DFT results

crystal & symmetry & case & theory & remark & surface energy [J/m²] \\
\hline
CaAl2Si6O16 & No. 1 & (001) surface plane & r²SCAN & may be polar & 1.36 \\
Li2Pt & No. 191 & (11-20) surface plane, top layer Li2Pt, then Li2Pt & r²SCAN & - & 0.95 \\
Ti2Bi & No. 139 & (001) surface plane & r²SCAN & - & 0.44 \\
CaMg2P2O8 & P-3 & (10-11) surface, 7.7 Å film & MACE-MPA-0 (machine-learned potential) & - & 0.51 \\
Rh3CuGa4 & No. 139 & (100) surface plane, film 10.1 angstroms in thickness & vdW-DF3-opt2 & doubtful: it includes the strain energy of another functional's geometry & 1.37 \\
RbMnHfF7 & No. 63 & (110) surface plane & r2SCAN+U & - & 0.43 \\
HfNi6Si4 & No. 187 & (10-10) surface plane, spin-unpolarized & r²SCAN & - & 2.06 \\
Cs3As7 & No. 216 & (311) surface plane & r²SCAN & perhaps lowered by a distortion & 0.08 \\